Simulation summary

Compound & Symmetry & Functional & DOS(E$_F$) [per eV per atom] \\
\hline
Fe$_2$NiPt$_9$ & P4/mmm, tetragonal & r²SCAN & 0.75 \\